Computed values

Y₃Cu₄Zn₂ (space group C2/m, monoclinic) | PBEsol | unit cell volume 323.4 Å³ | number of atoms in the cell 18 | volume per atom 17.97 Å³
C18H22N4O6 (space group P-1) | r2SCAN+rVV10 | unit cell volume (50 atoms) 429.0 Å³
CuS (space group F4̄3m, cubic) | r2SCAN+D3(BJ) | unit cell volume 135.1 Å³ | number of formula units Z 4
MgPb3SeTe3 (space group R3m) | r2SCAN | unit cell volume (hexagonal axes, 24 atoms) 965.7 Å³ | volume per atom 40.24 Å³
Ru₂CoSn (space group Pm3̄m, cubic) | SevenNet-l3i5 (machine-learned potential) | unit cell volume 234.0 Å³ | number of formula units Z 4 | volume per atom 14.62 Å³
AuCd₂GaTe₄ (space group I4̄2m, tetragonal) | optB88-vdW | unit cell volume (Z = 2) 533.9 Å³ | volume per atom 33.37 Å³
Nb₃W₂Si₃C (space group P4/mmm, tetragonal) | r2SCAN+rVV10 | unit cell volume 129.0 Å³ | number of formula units Z 1 | volume per atom 14.33 Å³
YGe (space group Pnma, orthorhombic) | SevenNet-l3i5 (machine-learned potential) | unit cell volume (Z = 4) 183.9 Å³ | volume per atom 22.99 Å³
MnAlO₃ (space group P1̄, triclinic) | MACE-MPA-0 (machine-learned potential) | unit cell volume (Z = 2) 98.80 Å³
ZnSe (space group P6₂22, hexagonal) | Stillinger-Weber (force field) | unit cell volume (Z = 3) 130.0 Å³
IrNiCu2Ag3 (space group Cm) | HISS | unit cell volume 201.4 Å³ | number of formula units Z 2 | volume per atom 14.39 Å³
SrO₂ (space group I4/mmm, tetragonal) | PBE | unit cell volume 86.58 Å³ | number of atoms in the cell 6